Simulation summary

RuFeTe4 [P2/m] | DFT (LDA) | volume of the unit cell: 126.2 Å³ | number of atoms in the cell: 6
BeOsPb [I4mm] | DFT-HSE06 | conventional cell volume (Z = 2): 93.94 Å³